Calculated properties

| Crystal | Space group | Case | Theory | a-axis phonon thermal conductivity κph [W/m·K] | Lattice thermal conductivity along the b axis [W/m·K] | LTC along the c-axis [W/m·K] |
|---|---|---|---|---|---|---|
| Cs2LiNbS4 | P-1 | at 300 K | r2SCAN+rVV10 | 0.70 | 0.57 | 0.52 |
| K₂ZnTe₂ | Ibam, orthorhombic | at a temperature of 300 K | r2SCAN+rVV10 | 0.96 | 0.76 | 1.6 |